MnH2P4O12 [P21/c] / r²SCAN+U / energy above hull: 0.0 meV/atom / density: 2.77 g/cm³
Ba2MnTiO5 [Ima2], start: HSE06 / spin-polarised G0W0@HSE06 / margin from the conduction edge up to the lowest empty d level by G0W0 from HSE06: 0.19 eV
Ba4Y2Cu5FeO14 [Cmmm] / r²SCAN+U / field gradient Vzz (Fe): 7.10 ×10²¹ V/m² / field gradient's asymmetry (Fe): 0.04
YPtCuGa2 [P4/nmm] / r2SCAN meta-GGA (remark: metallic, and in good metals electrons carry most of the heat) / bulk over shear modulus: 4.88 / longitudinal sound speed: 4.10 km/s / transverse sound speed: 1.65 km/s / mean sound speed: 1.86 km/s / Debye temperature: 213 K / minimum lattice thermal conductivity: 0.60 W/(m K)
2H-SiC [P63mc], Be substituting for Si, 1 in 24 / HSE06 hybrid DFT / theoretical widest gap near the Fermi level: 2.910 eV / theoretical gap between filled and empty levels: 0.000 eV [experimental value: undoped SiC (2H, P63mc): band gap 3.3 eV]
Sr2(C2HO4)2(C2O4)·2H2O [P21/c] / r²SCAN+rVV10 shifted to the HSE06 gap / refractive index at long wavelengths: 1.60 / electronic permittivity: 2.56 / refractive index at 589 nm: 1.61 / birefringence at long wavelengths: 0.097 / birefringence at 589 nm: 0.105 / Abbe number: 54
In2CrCl2F2 [P-1] / r²SCAN+U+rVV10 / mean spins with what they induce (Cr): 4 μB
RbK3Na2As2 [P3m1], under uniaxial strain of -3% in the [11-20] direction / GGA-PBEsol / volume: 32.2 Å³/atom
GaSb(110) [F-43m] covered by NbP(101) [I41md] / r²SCAN+rVV10 (remark: this method failed a lab check: work of separation) / work of separation: 1.65 J/m²
Mn(H2SO4)2(HSO4)2 [P21/c] / r²SCAN+U+rVV10 / energy above hull: 0.0 meV/atom / density: 2.53 g/cm³
Sr3Sc2O6 [I4/mmm], missing Sr atom (VSr), 4e site, x = 0, y = 0, z = 0.18, in the growth limit that most favours the defect / r²SCAN with HSE06 band edges (remark: further charges may be stable) / formation energy with Fermi level at valence band top (charge -1): 3.65 eV / formation energy with Fermi level at valence band top (charge -2): 4.46 eV
Hf2N2S [Immm], mobile holes (h⁺) / HSE06 + spin-orbit coupling / highest power factor over relaxation time (300 K): 7.2 ×10¹⁰ W/(m K² s) / highest power factor over relaxation time (600 K): 17 ×10¹⁰ W/(m K² s) / highest power factor over relaxation time (900 K): 27 ×10¹⁰ W/(m K² s)
BiSBr [P21/m], +0.8% biaxial strain in the (100) plane / HSE06+D3 / lowest optical phonon at the zone centre (negative if imaginary): 37.35 cm⁻¹
6H-SiC(0001) covered by Nb6C5 / r²SCAN with HSE06 band edges (remark: this method failed its lab check) / electron barrier: 0.30 eV / hole barrier: 2.61 eV
a-Al2O3/CdNi interface / r²SCAN with HSE06 band edges (remark: a learned potential made the glass; doubtful) / hole barrier: 4.49 eV
AuSnS2 [R-3m] / r²SCAN+rVV10 / states at the Fermi level per eV per atom of its element (Au 5d): 0.094 / states at the Fermi level per eV per atom of its element (Sn 5s): 0.52 / states at the Fermi level per eV per atom of its element (Sn 5p): 0.020 / states at the Fermi level per eV per atom of its element (S 3p): 0.45